Calculations on As2BeGe2P2Zn in P1 with HSE06 yield a conventional cell volume of 159.3 Å³ and a number of atoms in the cell of 8.

With r²SCAN+rVV10, we obtain for O3SeZn in R-3 a conventional cell volume (hexagonal axes) of 390.3 Å³ and a number of formula units Z of 6.

With r²SCAN+SOC, we obtain for AlN2Nb3 in P6_3/mmc a conventional cell volume (Z = 2) of 157.5 Å³.

Calculations on Sb2O2BrI in P4mm with PBE+D3(BJ) yield a conventional cell volume of 128.1 Å³ and a number of formula units Z of 1.

With EAM (force field), we obtain for TiCu2Al in Fm-3m a conventional cell volume of 232.1 Å³ and a number of formula units Z of 4.

Calculations on HIOSr in P6_3mc with r²SCAN+D3(BJ) yield a conventional cell volume (Z = 2) of 179.0 Å³.

Calculations on In2ZnZr in I4/mmm with TPSS yield a conventional cell volume of 163.0 Å³ and a number of atoms in the cell of 8.

With r2SCAN, we obtain for Ni3RuSi4 in R3 a conventional cell volume (hexagonal axes) of 276.5 Å³ and a number of formula units Z of 3.

With r²SCAN+U, we obtain for MnO4U in Imma a conventional cell volume of 312.5 Å³ and a number of atoms in the cell of 24.

With r2SCAN, we obtain for BaO6 in C2/c a conventional cell volume of 422.2 Å³ and a number of formula units Z of 4.

With PET-MAD-S 1.6+D3(BJ) (machine-learned potential), we obtain for CuBSi4N4 in P-43m a conventional cell volume of 236.9 Å³ and a number of formula units Z of 1.

Calculations on Li2BAsO4 in P21 with r2SCAN yield a conventional cell volume (Z = 2) of 194.7 Å³.

With PBEsol, we obtain for HfN3NbTi in I4mm a conventional cell volume of 126.3 Å³ and a number of atoms in the cell of 12.

With r2SCAN, we obtain for NbVW14 in Cmmm a conventional cell volume (Z = 2) of 507.2 Å³.

With rMS-RPBEl, we obtain for B6V2W in R-3m a conventional cell volume (hexagonal axes, Z = 3) of 221.6 Å³ and a volume per atom of 8.208 Å³.

Calculations on Gd5In in P4/mmm with r2SCAN (remark: doubtful: it relaxed to a cell whose proportions differ from the given one's by over 8%) yield a conventional cell volume of 193.8 Å³ and a number of formula units Z of 1.